| Compound | Symmetry | Method | Shear modulus of elasticity [GPa] | Young modulus [GPa] | Poisson's ratio ν | D<sub>calc</sub> [g/cc] | Modulus of hydrostatic compression [GPa] | Universal anisotropy |
|---|---|---|---|---|---|---|---|---|
| In<sub>3</sub>Ca<sub>9</sub>N<sub>2</sub> | P-3m1, no. 164 | r²SCAN | 31.0 | 73.3 | 0.18 | 3.25 | 38.6 | 0.20 |